Calculated properties

Crystal & Space group & Method & Result \\
\hline
Ba₇CaZr₈O₂₄ & Pm3̄m & SevenNet-l3i5+D3(BJ) (machine-learned potential) & conventional cell volume 601.4 Å³; number of atoms in the cell 40; volume per atom 15.04 Å³ \\
alpha-PbO & P4/nmm & PBE+D3(BJ) & cell volume (Z = 2) 81.28 Å³ \\
YNb & Pm3̄m & PET-OMAD-S (machine-learned potential) & volume of the unit cell 44.86 Å³; number of formula units Z 1 \\
La₅Sn₃Se & P6₃/mcm & r2SCAN & volume of the conventional unit cell 580.3 Å³; number of atoms in the cell 18; volume per atom 32.24 Å³ \\